r²SCAN predicts that Ga(SO₄)F in No. 15 (temp. 300 K) has a median v_g of heat-carrying phonons along the κ_max direction of 2.9 km s⁻¹ and a median lifetime of heat-carrying phonons along the direction of highest thermal conductivity of 7.7 ps.
r²SCAN gives ZnGeO₃ in No. 15 (temp. 300 K) a median phonon group velocity (heat-carrying modes, minimum-κ direction) of 1.8 km s⁻¹ and a median lifetime of the phonons responsible for heat conduction along the hardest heat-flow direction of 5.3 ps.
r2SCAN+rVV10 gives NaTbSe2 in R-3m (at 600 K) a median phonon group velocity (heat-carrying modes, minimum-κ direction) of 1.2 km s⁻¹ and a median lifetime of the phonons responsible for heat conduction along the hardest heat-flow direction of 5.9 ps.
r²SCAN predicts that KBe₂B₃O₇ in No. 15 (temp. 600 K) has a κ-weighted median phonon speed of 3.0 km s⁻¹.
r2SCAN+rVV10 gives Pd₂SnO₆ in No. 12 (temp. 600 K) a median phonon group velocity (heat-carrying modes, minimum-κ direction) of 1.3 km s⁻¹ and a median lifetime of the phonons responsible for heat conduction along the hardest heat-flow direction of 20 ps.
r2SCAN+rVV10 gives BaP₁₅ in No. 2 (temp. 600 K) a median v_g of heat-carrying phonons along the κ_max direction of 2.6 km s⁻¹ and a median lifetime of heat-carrying phonons along the direction of highest thermal conductivity of 3.9 ps.
r2SCAN+U gives Dy₂Co(SO₄)₂(TeO₃)₂ in No. 2 (temp. 300 K) a κ-weighted median phonon speed of 2.3 km s⁻¹.
r2SCAN+rVV10 gives BaSr2CaSb2O in I4mm (at 600 K) a median phonon group velocity (heat-carrying modes, minimum-κ direction) of 1.7 km s⁻¹ and a median lifetime of the phonons responsible for heat conduction along the hardest heat-flow direction of 12 ps.
r2SCAN+rVV10 predicts that MgZrCl₆ in No. 163 (temp. 300 K) has a median v_g of heat-carrying phonons along the κ_max direction of 1.8 km s⁻¹ and a median lifetime of heat-carrying phonons along the direction of highest thermal conductivity of 6.8 ps.
r2SCAN+rVV10 predicts that InAlSe3 in Cmc21 (at 600 K) has a median v_g of heat-carrying phonons along the κ_max direction of 1.6 km s⁻¹ and a median lifetime of heat-carrying phonons along the direction of highest thermal conductivity of 9.4 ps.
r2SCAN+rVV10 gives Eu₃As₂S₈ in No. 167 (temp. 300 K) a median v_g of heat-carrying phonons along the κ_max direction of 1.9 km s⁻¹ and a median lifetime of heat-carrying phonons along the direction of highest thermal conductivity of 3.4 ps.
r2SCAN+rVV10 predicts that SeS in P1 (at 300 K) has a median v_g of heat-carrying phonons along the κ_max direction of 1.9 km s⁻¹ and a median lifetime of heat-carrying phonons along the direction of highest thermal conductivity of 4.4 ps.
r2SCAN+rVV10 predicts that SiSe in No. 36 (temp. 600 K) has a median v_g of heat-carrying phonons along the κ_max direction of 3.0 km s⁻¹ and a median lifetime of heat-carrying phonons along the direction of highest thermal conductivity of 5.5 ps.
r2SCAN+rVV10 predicts that Al₂Si₄O₁₀(O₂) in No. 2 (temp. 300 K) has a median phonon group velocity (heat-carrying modes, minimum-κ direction) of 2.0 km s⁻¹ and a median lifetime of the phonons responsible for heat conduction along the hardest heat-flow direction of 33 ps.
r²SCAN gives La3WO6Cl3 in P63/m (at 600 K) a median phonon group velocity (heat-carrying modes, minimum-κ direction) of 1.9 km s⁻¹ and a median lifetime of the phonons responsible for heat conduction along the hardest heat-flow direction of 5.7 ps.
r2SCAN+rVV10 predicts that Ac₂SiI₂ in No. 166 (temp. 600 K) has a median v_g of heat-carrying phonons along the κ_max direction of 1.2 km s⁻¹ and a median lifetime of heat-carrying phonons along the direction of highest thermal conductivity of 11 ps.